With r2SCAN+rVV10, we obtain for monoclinic HgIn$_2$Te$_2$ [C2/m, No. 12] a D$_{calc}$ of 6.30 g/cm3 and an E$_{coh}$ per atom of 2.46 eV per atom. With rVV10, we obtain for a 2D form of monoclinic Sn$_2$GeZnO$_4$ [Pm, No. 6] (2 monolayers) a cleaving energy of 0.43 J m-2. With DFT-PBEsol, we obtain for tetragonal Ta$_2$NbC$_3$ [I4/mmm, No. 139] a DOS within ~0.2 eV of E$_F$ of 0.281 states/eV per atom, an arithmetic mean of the Voigt and Reuss shear moduli of 237.8 GPa, a polycrystalline Young's modulus (Hill) of 577.3 GPa, an elastic constant C$_{11}$ of 643.4 GPa, an elastic constant C$_{12}$ of 259.0 GPa and an elastic constant C$_{13}$ of 112.2 GPa. As measured, LiAl (Fd-3m) has a formation enthalpy of -13 kcal/mol, or -0.282 eV/atom (298 K). With DFT-r2SCAN, we obtain for beta-LiAl [Fd-3m] an enthalpy of formation of -0.19 eV per atom.